First-principles data

r2SCAN meta-GGA predicts that MgZn2CrN4 (Pmn21) has a maximum thickness-shear electromechanical coupling coefficient k² of 3.7 %, a maximum e_31,f of 0.94 C/m² and a maximum energy harvesting figure of merit of 5.9 GPa.